When Zr$_4$Rh$_7$Si$_6$ (Im-3m) is calculated with r2SCAN meta-GGA, the shear modulus is 104 GPa, the E-modulus is 267 GPa, the Poisson ratio is 0.28, the ρ is 8.03 g/cm3, the incompressibility K is 198 GPa and the elastic anisotropy (universal index) is 0.23.
When Ag9Ge2O8(NO3) (P1) is calculated with r2SCAN meta-GGA, the shear modulus is 13.4 GPa, the E-modulus is 37.9 GPa, the Poisson ratio is 0.41, the ρ is 6.54 g/cm3, the incompressibility K is 61.5 GPa and the elastic anisotropy (universal index) is 1.5.
When Ni$_2$Ir (C2/m) is calculated with r2SCAN meta-GGA, the shear modulus is 103 GPa, the E-modulus is 271 GPa, the Poisson ratio is 0.32, the ρ is 14.3 g/cm3, the incompressibility K is 245 GPa and the elastic anisotropy (universal index) is 0.33.
When Sc$_4$ZrRh (C2/m) is calculated with r2SCAN meta-GGA, the shear modulus is 40.7 GPa, the E-modulus is 104 GPa, the Poisson ratio is 0.27, the ρ is 4.77 g/cm3, the incompressibility K is 74.6 GPa and the elastic anisotropy (universal index) is 0.19.
When NbWIrPt (Pmmm) is calculated with r2SCAN meta-GGA, the shear modulus is 165 GPa, the E-modulus is 420 GPa, the Poisson ratio is 0.27, the ρ is 17.8 g/cm3, the incompressibility K is 302 GPa and the elastic anisotropy (universal index) is 0.84.
When Pd$_6$CuGa$_2$ (P4$_2$/mnm) is calculated with r2SCAN meta-GGA, the shear modulus is 43.5 GPa, the E-modulus is 121 GPa, the Poisson ratio is 0.39, the ρ is 10.9 g/cm3, the incompressibility K is 176 GPa and the elastic anisotropy (universal index) is 2.2.
When TaVAl (Imma) is calculated with r2SCAN meta-GGA, the shear modulus is 109 GPa, the E-modulus is 270 GPa, the Poisson ratio is 0.24, the ρ is 9.29 g/cm3, the incompressibility K is 170 GPa and the elastic anisotropy (universal index) is 0.21.
When CsV(SO$_4$)$_2$ (P-3) is calculated with r²SCAN+U, the shear modulus is 23.1 GPa, the E-modulus is 55.0 GPa, the Poisson ratio is 0.19, the ρ is 3.40 g/cm3, the incompressibility K is 28.7 GPa and the elastic anisotropy (universal index) is 0.76.
We ran r2SCAN meta-GGA on Tb$_2$Os$_2$Al (Immm) and found that its shear modulus is 37 GPa and its E-modulus is 102 GPa.
When MgMnAu$_2$O$_6$ (C2/c) is calculated with r²SCAN+U, the shear modulus is 58.3 GPa, the E-modulus is 146 GPa, the Poisson ratio is 0.25, the ρ is 8.06 g/cm3, the incompressibility K is 78.3 GPa and the elastic anisotropy (universal index) is 2.1.
We ran r2SCAN meta-GGA on Sc$_4$HfN$_4$ (R-3m) and found that its shear modulus is 96 GPa and its E-modulus is 240 GPa.
When Hf2BN (Cmcm) is calculated with r2SCAN meta-GGA, the shear modulus is 148 GPa and the E-modulus is 368 GPa.